DFT results

| Compound | Symmetry | System | Theory | Result |
|---|---|---|---|---|
| BaNiScS3 | P-1 | - | DFT (r2SCAN) | E_f -1.83 eV atom⁻¹ |
| orthorhombic Rb2SSe2(110) | Cmc21 | - | r²SCAN+rVV10 | γ_surf 0.25 J/m2 |
| tetragonal CoPTi4 | I422 | - | r²SCAN+SOC | average DOS within approximately ±0.2 eV of the Fermi level 1.221 states/eV per atom |
| TiRh3 | Pm-3m | +3.6% biaxial strain in the (110) plane | HSE12s | mean magnitude of the group velocity on the Fermi surface 5.737 10⁵ m/s |